Calculated properties

Compound & Space group & Case & Method & Remark & Result \\
\hline
GaAl₂P₂As & I-4m2 & - & PBEsol+D3(BJ) & doubtful: it includes the strain energy of another functional's geometry & formation energy -0.4 eV per atom \\
Pd₃Cu₃Sn₂ & P-6m2 & - & MACE-MPA-0 (machine-learned potential) & - & bulk modulus 114 GPa \\
CsAs₄O₆Cl & P6/mmm & - & r2SCAN+rVV10 & - & calculated least direct gap 4.07 eV \\
Tl₂Hg₃S₄ & C2 & - & r2SCAN+rVV10 & - & density 7.32 g/cm³; energy above competing phases 80 meV/atom; cohesive energy 2.37 eV/atom \\
SrGeN₂ & Cmce & - & r2SCAN meta-GGA & - & density 5.16 g/cm³; cohesive energy 4.50 eV/atom \\
HfAuGa & P-6m2 & - & r2SCAN meta-GGA & - & shear modulus 71 GPa; Young's modulus 183 GPa \\
Mn₂TaO₆ & P4₂nm & - & r2SCAN+U & - & calculated band gap 0.2 eV \\
CsK & P4/mmm & (101) surface, 11.7 Å film & MS2 & - & calculated band gap 0.0 eV \\